{"formula": "AgAsO₂", "sg": "Pna2₁", "xc": "DFT (r2SCAN)", "unit-cell volume (Z = 4) [Å³]": 241.0, "volume per atom [Å³]": 15.06}
{"formula": "CaLiBi", "sg": "I4/mmm", "xc": "DFT (r2SCAN)", "unit-cell volume (Z = 4) [Å³]": 334.5, "volume per atom [Å³]": 27.88}
{"formula": "Co₁₀GeB₃", "sg": "Fm3̄m", "xc": "DFT (r2SCAN)", "unit-cell volume [Å³]": 1103, "number of formula units Z": 8, "volume per atom [Å³]": 9.850}
{"formula": "Ba₂Zr₃S₈", "sg": "C2/m", "xc": "r2SCAN+rVV10", "unit-cell volume [Å³]": 711.4, "number of formula units Z": 2, "volume per atom [Å³]": 27.36}
{"formula": "La3FeAl2O9", "sg": "P4/mmm", "xc": "DFT (PBE)", "unit-cell volume [Å³]": 168.3, "number of formula units Z": 1}
{"formula": "LaY₄Bi₄Sb", "sg": "Immm", "xc": "DFT (r2SCAN)", "unit-cell volume (20 atoms) [Å³]": 646.1, "volume per atom [Å³]": 32.30}
{"formula": "Mg₂ScIn", "sg": "P4/mmm", "xc": "hybrid DFT (HSE06)", "unit-cell volume (4 atoms) [Å³]": 88.34}
{"formula": "MgAlSiN₃", "sg": "P2₁", "xc": "DFT (r2SCAN)", "unit-cell volume [Å³]": 126.4, "number of formula units Z": 2}
{"formula": "YZr2Co3", "sg": "P4/mmm", "xc": "MACE-MPA-0 (machine-learned potential)", "unit-cell volume (6 atoms) [Å³]": 103.2}
{"formula": "Lu₃ScO₆", "sg": "R3̄", "xc": "hybrid DFT (HSE06)", "unit-cell volume (hexagonal axes) [Å³]": 807.0, "number of atoms in the cell": 60}
{"formula": "CoNi₃", "sg": "I4/mmm", "xc": "MEAM (force field)", "unit-cell volume (Z = 2) [Å³]": 87.92, "volume per atom [Å³]": 10.99}
{"formula": "rock-salt zinc oxide", "xc": "PBE+D3(BJ)", "unit-cell volume [Å³]": 79.91, "number of atoms in the cell": 8}
{"formula": "manganese(III) oxide", "sg": "R3̄", "xc": "hybrid DFT (HSE06)", "unit-cell volume (hexagonal axes, Z = 6) [Å³]": 305.1}
{"formula": "rock-salt CoO", "sg": "Fm-3m", "xc": "PBE0", "unit-cell volume [Å³]": 76.80, "number of formula units Z": 4}
{"formula": "CuSn5Sb4", "sg": "I4/mmm", "xc": "DFT (PBEsol)", "unit-cell volume (20 atoms) [Å³]": 529.7, "volume per atom [Å³]": 26.48}
{"formula": "CsCl-type ruthenium monosilicide", "sg": "Pm3̄m", "xc": "DFT (PBEsol)", "unit-cell volume [Å³]": 24.61, "number of atoms in the cell": 2}
{"formula": "Hf₈Co₄CuRh₃", "sg": "I4/mmm", "xc": "DFT (PBEsol)", "unit-cell volume (32 atoms) [Å³]": 507.8}
{"formula": "Co₂AgSn", "sg": "P4/mmm", "xc": "MACE-MPA-0 (machine-learned potential)", "unit-cell volume [Å³]": 58.91, "number of atoms in the cell": 4, "volume per atom [Å³]": 14.73}
{"formula": "UB", "sg": "Cmcm", "xc": "DFT (PBE)", "unit-cell volume (Z = 4) [Å³]": 109.4}
{"formula": "Cd₂AsCl", "sg": "R3m", "xc": "DFT (PBEsol)", "unit-cell volume (hexagonal axes, Z = 3) [Å³]": 342.8}
{"formula": "Al₆MoO₁₂", "sg": "R3̄", "xc": "hybrid DFT (HSE06)", "unit-cell volume (hexagonal axes) [Å³]": 511.0, "number of atoms in the cell": 57}
{"formula": "Ag₇Cu₂", "sg": "P1̄", "xc": "EAM (force field)", "unit-cell volume [Å³]": 145.4, "number of formula units Z": 1}
{"formula": "Dy2O3", "sg": "Ia-3", "xc": "DFT (r2SCAN)", "unit-cell volume (Z = 16) [Å³]": 1190, "volume per atom [Å³]": 14.88}
{"formula": "Ba₃In₂F₁₂", "sg": "P4/mbm", "xc": "DFT (r2SCAN)", "unit-cell volume [Å³]": 514.4, "number of formula units Z": 2, "volume per atom [Å³]": 15.13}